* B19 VPt(101) slab, V termination above Pt: DFT-r2SCAN surface energy σ 2.76 J/m2
* AgInGeTe4 (I-4): DFT-HSE06 computed minimum direct band gap 1.44 eV, computed energy gap including spin-orbit interaction 1.07 eV, computed smallest direct gap including spin–orbit coupling (SOC) 1.13 eV
* F-43m BeS(110) on Pnnm RuAs2(010): r²SCAN+rVV10 with HSE06 band edges band offset VBM(BeS) − VBM(RuAs₂) -1.32 eV, band offset CBM(BeS) − CBM(RuAs₂) 1.76 eV
* CsPuBr₂Cl₆ (No. 2): r²SCAN+U NN Br–Br separation 2.34 angstrom, first-neighbor distance r(Pu–Cl) 2.51 angstrom, first-neighbor distance r(Cs–Cl) 3.51 angstrom